A sheet of PbCN2 (Pnma) (2 layers) was studied in rev-vdW-DF2, where its cleavage energy equals 0.4 J/m^2.
A freestanding sheet of Hf4TiSSe9 (Cm, No. 8) (2 layers) was studied in r²SCAN+rVV10 (remark: doubtful: differences from other cells or methods may come from unequal k-meshes, smearings or other settings), where its cleavage energy equals 0.3 J/m^2.